Ag1 Li2 Se4 U1 (P2/m) by r²SCAN => principal EFG component Vzz at the Ag site 1.67 ×10²¹ V/m², EFG asymmetry parameter η at the Ag site 0.57
Ta2Te3 (C2/m) by r²SCAN => ħω_ph at 50% of cumulative ρ(77 K) 8.3 meV
Ba1 Cu1 O5 Os1 (C2/c) by r2SCAN+U => DOS at EF 0.22 per eV per atom
P42/mnm GeO2(100) on P63/m PrBr3(11-20) by r2SCAN+rVV10 with HSE06 band edges (remark: 4f levels left out) => ΔEv (GeO2 relative to PrBr3) -1.82 eV, ΔEc (GeO2 relative to PrBr3) -2.38 eV